First-principles data

| crystal | symmetry | case | theory | result |
|---|---|---|---|---|
| InBaP | Pnma | - | HSE06 | calculated band gap with spin-orbit coupling 0.00 eV |
| Ga0.636Al0.364As | F-43m | chemically disordered alloy | HSE06 | calculated band gap with spin-orbit coupling 1.75 eV; calculated gap bowing 0.23 eV |